DFT results

Calculations on Al1 Mg1 (space group Pmma) with DFT-r2SCAN yield a computed band gap of 0.0 eV. Experimentally, Al1 Mg1 (phase not stated) has a band gap of 0 eV (metallic, no gap).
Calculations on Au2 Mg1 Sc1 Si2 (space group P-6m2) with r2SCAN+SOC yield a volume of 17 Å³/atom.
Calculations on Fr4AmO5 (space group C2) with DFT-HSE06 yield a computed band gap of 2.2 eV.
Calculations on Cr1 O3 V1 (space group R-3) with DFT-HSE06 yield a computed band gap of 2.8 eV.